First-principles data

Formula, Symmetry, Functional, Remark, Bulk over shear modulus, Longitudinal sound speed [km/s], Transverse sound speed [km/s], Mean sound speed [km/s], Debye temperature [K], Minimum lattice thermal conductivity [W/(m K)]
Sc3AgAl2, "P4/mmm, tetragonal", r2SCAN meta-GGA, "metallic, and in good metals electrons carry most of the heat", 2.22, 5.61, 2.98, 3.33, 367, 0.89